DFT results

- BiS₂ (C2/m, No. 12): PBE+D3(BJ) cell volume 555.7 Å³, number of formula units Z 8, volume per atom 23.15 Å³